With DFT-r2SCAN, we obtain for Ca2GaIrO6 (C2/m) a unit cell volume of 225.2 Å³ and a number of formula units Z of 2.